Mn(AsF6)2 (space group R-3) | r2SCAN+U | total magnetic moment: 0.00 μB per formula unit
VCrIrB2 (space group Cmcm) | DFT-PBE (remark: another spin order may be lower) | total magnetic moment: 0.78 μB per formula unit
Mn4S3Te (space group Cm) | DFT (r2SCAN) (remark: not the ground state) | total magnetic moment: 20.0 μB per formula unit
Na2CdTiS4 (space group P2/c) | r2SCAN+rVV10 | total magnetic moment: 0.00 μB per formula unit
VW4S8Cl2 (space group P-3m1) | r2SCAN+rVV10 | total magnetic moment: 0.00 μB per formula unit
Heusler MnFe2Ge | DFT (r2SCAN) (remark: other calculations of this phase find no net moment) | total magnetic moment: 5.68 μB per formula unit
Y3InO4Br2 (space group P4/mmm) | DFT (r2SCAN) | total magnetic moment: 0.00 μB per formula unit
Co6InN3 (space group P-4m2) | DFT (r2SCAN) (remark: the magnetic order is undecided) | total magnetic moment: 0.00 μB per formula unit